{"formula": "Ag2Se", "sg": "Fm-3m", "xc": "r²SCAN", "unit-cell volume [Å³]": 261.1, "number of formula units Z": 4}
{"formula": "Tl4Sr8InNb10ReO40", "sg": "P4/m", "xc": "r²SCAN", "unit cell volume [Å³]": 938.9, "number of formula units Z": 1}
{"formula": "HgIn2Te4", "sg": "R3", "xc": "r2SCAN+rVV10", "unit cell volume (hexagonal axes) [Å³]": 2366, "number of atoms in the cell": 63}
{"formula": "YP6", "sg": "Pm-3m", "xc": "PET-OMat-S (machine-learned potential)", "conventional cell volume [Å³]": 184.3, "number of formula units Z": 1}
{"formula": "NbRuAs", "sg": "F-43m", "xc": "HSEsol", "cell volume V (Z = 4) [Å³]": 201.6, "volume per atom [Å³]": 16.80}
{"formula": "Ba3Mg2Cu2As4", "sg": "P-3m1", "xc": "r²SCAN", "cell volume V (11 atoms) [Å³]": 285.0, "volume per atom [Å³]": 25.91}
{"formula": "NbTi5C3N3", "sg": "P4mm", "xc": "r²SCAN", "unit cell volume [Å³]": 120.3, "number of formula units Z": 1, "volume per atom [Å³]": 10.03}
{"formula": "Rb3OsBr2F6", "sg": "P-3m1", "xc": "r²SCAN", "cell volume (12 atoms) [Å³]": 289.3, "volume per atom [Å³]": 24.11}
{"formula": "WZ InAs", "xc": "GFN1-xTB (tight binding)", "unit cell volume (Z = 2) [Å³]": 112.4}
{"formula": "YbMgSn", "sg": "P-62m", "xc": "r²SCAN", "unit cell volume (Z = 3) [Å³]": 232.5, "volume per atom [Å³]": 25.83}
{"formula": "Cr3W5", "sg": "Im-3m", "xc": "r2SCAN+rVV10", "unit cell volume [Å³]": 227.3, "number of atoms in the cell": 16}
{"formula": "Co2NiCu", "sg": "P3m1", "xc": "SevenNet-0 (machine-learned potential)", "volume of the conventional unit cell [Å³]": 44.93, "number of formula units Z": 1, "volume per atom [Å³]": 11.23}
{"formula": "Mo3Se2S2Te2", "sg": "Cm", "xc": "rVV10", "volume of the conventional unit cell [Å³]": 396.0, "number of formula units Z": 2, "volume per atom [Å³]": 22.00}
{"formula": "DyZnAl", "sg": "P-62m", "xc": "MACE-MPA-0 (machine-learned potential)", "unit-cell volume [Å³]": 183.2, "number of atoms in the cell": 9}
{"formula": "Sc2FeAl4Ge2", "sg": "I4/mmm", "xc": "GAM", "cell volume V [Å³]": 303.3, "number of atoms in the cell": 18}
{"formula": "Sb3AsTe3", "sg": "R-3m", "xc": "rev-vdW-DF2", "unit cell volume (hexagonal axes, Z = 6) [Å³]": 1286, "volume per atom [Å³]": 30.61}